1. trigonal Bi₂LaLi₂Na in P3̄m1: PET-OMat-S (machine-learned potential) lowest zone-center optical phonon frequency (negative if imaginary) 62.39 cm-1, average lattice thermal conductivity at 300 K 2.223 W/(m K), 300 K lattice thermal conductivity (LTC) transverse to the c axis 2.532 W/(m K), κL,c(300 K) 1.605 W/(m K), mean phonon thermal conductivity κph at 300 K, excluding phonon-isotope scattering 2.234 W/(m K)
2. tetragonal Au₆PdAl in I4/mmm, keeping the MgPdAu₆ lattice: WC electronic DOS in a window of about ±0.2 eV centered on the Fermi energy 0.292 states/eV per atom